Computed values

At the DFT (PBEsol) level, aluminum niobate in Cmc2_1, orthorhombic shows a cell volume (Z = 4) of 285.0 Å³.
According to PBE+U, MgTlVO4 in Pnma, orthorhombic has a volume of the unit cell of 412.2 Å³, a number of formula units Z of 4 and a volume per atom of 14.72 Å³.
At the PET-MAD-S 1.6 (machine-learned potential) level, RbMgAgTe2 in I-4m2, tetragonal shows a unit cell volume (10 atoms) of 320.0 Å³ and a volume per atom of 32.00 Å³.
According to r2SCAN meta-GGA, Zr2GeSiO8 in P2/m, monoclinic has a unit cell volume of 128.5 Å³, a number of formula units Z of 1 and a volume per atom of 10.71 Å³.
At the r2SCAN-L level, NbRu in Cmmm, orthorhombic shows a cell volume V of 127.5 Å³, a number of formula units Z of 4 and a volume per atom of 15.94 Å³.
At the rVV10 level, CdI2-type zirconium ditelluride shows a volume of the unit cell of 93.97 Å³ and a number of atoms in the cell of 3.
According to DFT (PBE), Cr3Re in Pm-3n, cubic has a unit cell volume of 101.5 Å³, a number of atoms in the cell of 8 and a volume per atom of 12.69 Å³.
At the PET-OMat-S (machine-learned potential) level, YHf4Ni5 in P4/mmm, tetragonal shows a unit cell volume (Z = 1) of 166.7 Å³.
At the r2SCAN+D3(BJ)-ATM level, TaWMo2As4 in Pmm2, orthorhombic shows a cell volume V of 130.4 Å³, a number of atoms in the cell of 8 and a volume per atom of 16.30 Å³.
According to PET-OMat-S+D3(BJ) (machine-learned potential), Cd4Hg2STe5 in P3m1, trigonal has a unit cell volume (Z = 1) of 399.2 Å³.
At the GFN1-xTB (tight binding) level, niobium in Pm-3n, cubic shows a unit-cell volume of 160.5 Å³, a number of atoms in the cell of 8 and a volume per atom of 20.06 Å³.
According to r2SCAN+rVV10, AlSn2Se5F in P21/c has a cell volume (Z = 4) of 845.6 Å³ and a volume per atom of 23.49 Å³.
According to r2SCAN meta-GGA, Hf2CuN in Cmcm, orthorhombic has a unit-cell volume (Z = 4) of 229.9 Å³.
At the rev-vdW-DF2 level, Nb2Pt in P4/nmm, tetragonal shows a conventional cell volume (6 atoms) of 104.0 Å³.
At the MEAM (force field) level, hcp molybdenum (remark: doubtful: it relaxed to a cell whose proportions differ from the given one's by over 8%) shows a unit-cell volume of 31.40 Å³, a number of atoms in the cell of 2 and a volume per atom of 15.70 Å³.
At the SevenNet-l3i5 (machine-learned potential) level, Pd5Zn in Cmmm shows a volume of the conventional unit cell of 182.0 Å³ and a number of atoms in the cell of 12.
At the rSCAN level, D03 Mg3La shows a cell volume V of 422.5 Å³ and a number of formula units Z of 4.
At the DFT (PBEsol) level, Ga2PAs in P3m1 shows a unit cell volume (4 atoms) of 85.40 Å³.
At the WC level, Ni2Al3 in I4/mmm, tetragonal shows a cell volume V of 125.0 Å³ and a number of atoms in the cell of 10.
At the r2SCAN meta-GGA level, Hg3GeO4 in P1, triclinic shows a unit cell volume (Z = 1) of 146.3 Å³.
At the DFT (PBEsol) level, CdIn4P4S in R3m, rhombohedral shows a cell volume (hexagonal axes) of 758.9 Å³ and a number of formula units Z of 3.
At the PET-MAD-S 1.6 (machine-learned potential) level, CaAuAl in P4/nmm shows a volume of the unit cell (Z = 2) of 134.1 Å³.
At the r2SCAN+D4 level, lanthanum oxyselenide in C2/m, monoclinic shows a conventional cell volume of 421.4 Å³ and a number of formula units Z of 4.
At the r2SCAN+rVV10 level, antimony tetroxide in Pnna, orthorhombic shows a volume of the unit cell (24 atoms) of 312.2 Å³ and a volume per atom of 13.01 Å³.